We ran hybrid HSE06, quasi-harmonic to first order on the praseodymium europium tantalum oxide PrEu₂TaO₆ (P2₁/c, No. 14) and found that its HSE06 direction-averaged linear CTE at room temperature is 8.3 ×10⁻⁶ K⁻¹, its HSE06 average coefficient of linear thermal expansion between 300 and 1000 K is 9.2 ×10⁻⁶ K⁻¹, its mode-averaged Gruneisen parameter ⟨γ⟩ from HSE06 at room temperature is 1.45 and its (∂P/∂T)_V at room temperature (HSE06) is 3.36 MPa/K.